DFT results

| crystal | space group | system | theory | result |
|---|---|---|---|---|
| K2TlSc3F12 | R-3m | - | r2SCAN | minimum scandium–fluorine bond distance d_min 1.96 Å; minimum potassium–fluorine bond distance d_min 2.57 Å; minimum thallium–fluorine bond distance d_min 2.83 Å |
| Sc2HfPd | P4/mmm | - | r2SCAN | real permittivity ε′ at 633 nm -8.2; ε2 at 633 nm 14 |
| AuGaMg₂Se₄ | I-42m | - | PBEsol | average volume per atom 25.2 Å³ per atom |
| BaNdGaO4 | P212121 | at 300 K | r2SCAN | a-axis lattice thermal conductivity 2.8 W/m-K; LTC along the b-axis 2.6 W/m-K; phonon thermal conductivity parallel to c 2.8 W/m-K |
| O₆OsRa₂Sr | I4/m | - | r2SCAN | electric field gradient Vzz at Ra -2.31 ×10²¹ V/m²; (Vxx − Vyy)/Vzz at the Ra site 0.09; electric field gradient Vzz at Sr -0.58 ×10²¹ V/m²; (Vxx − Vyy)/Vzz at the Sr site 0.03; Sr NQCC (absolute value) 4.29 MHz; highest nuclear quadrupole resonance frequency of strontium 0.714 MHz |
| CNTi₂ | Pnnm | - | r2SCAN | average volume per atom 9.9 Å³ per atom |
| Se₄SnSr₂ | P2₁/m | - | r²SCAN+rVV10 | b-axis hole mass mh,b 0.24 mₑ; effective mass of holes at 4° to the bc-plane normal 2.1 mₑ; hole effective mass at 4 degrees from the crystallographic c direction 2.9 mₑ |
| hexagonal Nb₂GaC(10-10)/cubic CdTe(110) | - | - | r²SCAN+rVV10 | shortest distance across the interface 2.60 Å; interfacial dipole -0.105 eV |